Computed values

SCAN predicts that Ge1 O6 Pb2 [Pbcn] has a conventional cell volume of 444.2 Å³ and a number of atoms in the cell of 36.

r²SCAN+D4 predicts that Be1 Hg1 S2 [Pmc21] has a conventional cell volume (8 atoms) of 153.4 Å³.

r²SCANh predicts that Cu1 Fe1 O2 [Cc] has a conventional cell volume of 186.1 Å³, a number of atoms in the cell of 16 and a volume per atom of 11.63 Å³.

DFT-PBE gives Al2 Pu1 Zn2 [I4/mmm] a conventional cell volume (10 atoms) of 189.7 Å³.

DFT-HSE06 gives LiYMo2O8 [P-1] a conventional cell volume of 315.4 Å³ and a number of atoms in the cell of 24.

DFT-HSE06 gives Ge4 Ti1 V1 [F222] a conventional cell volume of 357.5 Å³, a number of formula units Z of 4 and a volume per atom of 14.90 Å³.

r²SCAN0 predicts that RbTlSr2F6 [Fm-3m] has a conventional cell volume (40 atoms) of 832.8 Å³.

DFT (LDA) gives ordered Cd0.5Zn0.5O [P4/mmm] a conventional cell volume of 44.93 Å³ and a number of atoms in the cell of 4.